Calculated properties

Crystal; Space group; Theory; Result
La3NiAl3Ge2; P-62m, hexagonal; MACE-MPA-0 (machine-learned potential); min. optical phonon freq. at Γ (imag. as negative) 69.90 1/cm
Nb2PdS6; C2/m, monoclinic; HSE06 with spin–orbit coupling; "intrinsic S at 300 K -23 μV K⁻¹; intrinsic S at 600 K -3 μV K⁻¹; intrinsic S at 900 K 1 μV K⁻¹"